DFT results

compound; space group; method; rms displacement along one axis at 0 K (K) [Å]; rms displacement along one axis at 0 K (Sc) [Å]; rms displacement along one axis at 0 K (Se) [Å]; rms displacement along one axis at 0 K (S) [Å]
KScSeS; #160; r2SCAN; 0.060; 0.048; 0.042; 0.052